{"compound": "MnFe5Ir2", "space_group": "P4/mmm, No. 123", "method": "r²SCAN", "conventional cell volume (8 atoms) [Å³]": 102.5}